Computed values

DFT-r2SCAN predicts that La5MgCo2 (Immm, no. 71) has a real dielectric function ε_1(633 nm) of -4.9 and an optical dielectric constant (imaginary part, 633 nm) of 19.

DFT-PBEsol gives a (010) slab of Cs2BaI4 (C2/m, no. 12) (10.2 Å film) a conduction band minimum below the vacuum level of 2.09 eV.